Calculated properties

We ran r2SCAN+rVV10 on a self-trapped hole in Sr5P8 (C2/m) (remark: no self-trapped carrier was found) and found that its polaron stabilization energy is 0.00 eV.

We ran r2SCAN on a self-trapped hole polaron in ZnBeSi<sub>2</sub>P<sub>4</sub> (I-4) (remark: no self-trapped carrier was found) and found that its polaron stabilization energy is 0.00 eV.